Computed values

AsNaNb2O8 (P2_1/c, no. 14) by Slack's formula on r2SCAN's elastic constants -> phonon thermal conductivity at T = 300 K (Slack model) 2.02 W/m-K